Computed values

* BaLaMgO₆Ru (space group I4̄): r2SCAN (remark: has imaginary modes) most imaginary phonon frequency -44 cm-1, highest phonon frequency 728 cm-1